First-principles data

1. cubic aluminum monophosphide: GFN1-xTB (tight binding) conventional cell volume (Z = 4) 172.0 Å³
2. La2AsSb (P4/mmm): GGA-PBEsol cell volume V 124.5 Å³, number of formula units Z 1, volume per atom 31.13 Å³
3. Ti2Ir4Ni2B (I4/mmm): BEEF-vdW unit cell volume 238.7 Å³, number of formula units Z 2
4. Ba2 Bi1 O6 Ta1 (Pmm2): GGA-PBE unit cell volume 182.8 Å³, number of formula units Z 1
5. spinel zinc indate: vdW-DF-C09 volume of the conventional unit cell 724.2 Å³, number of atoms in the cell 56
6. Co1 Rh2 Sc4 Zn1 (R-3m): r²SCAN conventional cell volume (hexagonal axes, Z = 3) 403.2 Å³, volume per atom 16.80 Å³
7. F6 Ga1 In1 Mn1 (P312): r²SCAN+U conventional cell volume (9 atoms) 148.8 Å³
8. Ga2 Mg1 N4 Si1 (Pmm2): GGA-PBEsol unit cell volume 88.60 Å³, number of atoms in the cell 8
9. ScCoTeSe (P3m1): PET-OMat-S (machine-learned potential) unit cell volume 84.11 Å³, number of formula units Z 1, volume per atom 21.03 Å³
10. Ga8 Pb3 (Immm): GGA-PBEsol unit cell volume 481.9 Å³, number of atoms in the cell 22
11. Ta5Nb3Pt2 (Amm2): GGA-PBEsol conventional cell volume 340.7 Å³, number of atoms in the cell 20
12. Sb1 Sn1 Ti2 Zr2 (I4mm): WC cell volume 244.4 Å³, number of formula units Z 2
13. Ba2YAsO6 (Fm-3m): r²SCAN cell volume (Z = 4) 550.8 Å³
14. Al4 O7 Sn1 (Pmn2<sub>1</sub>): r²SCAN unit cell volume 325.0 Å³, number of formula units Z 2
15. Co1 Sc4 (P-1): r²SCAN unit cell volume 104.5 Å³, number of atoms in the cell 5
16. Al4 Fe17 Ga4 V7 (I4/mmm): r²SCAN unit cell volume (Z = 2) 775.7 Å³
17. Hf4RuCo (P4/mmm): MACE-MPA-0 (machine-learned potential) unit cell volume (6 atoms) 109.1 Å³
18. Sr2PtCrO6 (P21/c): r²SCAN cell volume V (Z = 2) 236.0 Å³, volume per atom 11.80 Å³
19. Ca4 Gd1 Ge2 Si1 (I4/mcm): PBE+U volume of the unit cell 865.9 Å³, number of formula units Z 4
20. Ge1 Nb2 Sn1 Zr2 (Cmcm): GGA-PBEsol unit cell volume 466.4 Å³, number of formula units Z 4
21. In2 S1 Si1 Te2 (P3m1): SOGGA11 (remark: doubtful: it relaxed to a cell whose proportions differ from the given one's by over 8%) volume of the unit cell (6 atoms) 147.6 Å³
22. Hg1 S4 Sn1 Zn2 (Pmm2): GGA-PBEsol cell volume V (Z = 1) 150.0 Å³
23. B2 TiOs: r²SCAN unit cell volume 29.29 Å³, number of atoms in the cell 2
24. SnSiO4 (P321): SevenNet-0 (machine-learned potential) conventional cell volume 239.0 Å³, number of formula units Z 2
25. Pd3Tl2SeS (R3m): r²SCAN volume of the conventional unit cell (hexagonal axes) 434.9 Å³, number of atoms in the cell 21
26. Cu3 S5 Ti2 Tl1 (Cmcm): r²SCAN volume of the conventional unit cell (44 atoms) 777.0 Å³
27. Cl1 S1 Zr1 (Pmmn): r²SCAN volume of the unit cell (Z = 2) 140.0 Å³, volume per atom 23.34 Å³
28. Cl2 Cu1 K1 (I-42d): GGA-PBE unit cell volume (Z = 4) 409.1 Å³, volume per atom 25.57 Å³
29. Li7AlTa2O10 (P-1): r²SCAN conventional cell volume (Z = 1) 177.6 Å³, volume per atom 8.880 Å³
30. As2 Cs3 Na2 Rb1 (P3m1): r²SCAN unit cell volume (8 atoms) 316.4 Å³
31. As1 In5 N2 P2 (Cm): GGA-PBEsol volume of the conventional unit cell 426.5 Å³, number of atoms in the cell 20, volume per atom 21.33 Å³
32. orthorhombic perovskite barium metatitanate: GGA-PBEsol cell volume 128.5 Å³, number of formula units Z 2